Computed values

When VAsO$_{4}$ (space group P2$_{1}$/c) is calculated with r²SCAN, the field gradient Vzz (V) is -5.97 ×10²¹ V/m², the field gradient's asymmetry (V) is 0.18, the quadrupole coupling size (V) is 7.50 MHz, the highest NQR line (V) is 1.60 MHz, the field gradient Vzz (As) is -8.60 ×10²¹ V/m² and the field gradient's asymmetry (As) is 0.81.